Task: estimate the MACE-MPA-0 (machine-learned potential) result for PdNi2AgSn2 (Cmmm).
Answer: volume of the unit cell 220.5 Å³ and number of formula units Z 2